Computed values

A15 Nb3Te / DFT (r2SCAN) / phonon energy at 50% accumulation of the 77 K electrical resistivity: 18 meV
Y3Ag2Al7 [R-3m] / DFT (r2SCAN) / phonon energy at 50% accumulation of the 77 K electrical resistivity: 16 meV
Al5Si [Cmmm] / DFT (r2SCAN) / phonon energy at 50% accumulation of the 77 K electrical resistivity: 18 meV
Zr6PtSb2 [P-62m] / DFT (r2SCAN) / phonon energy at 50% accumulation of the 77 K electrical resistivity: 13 meV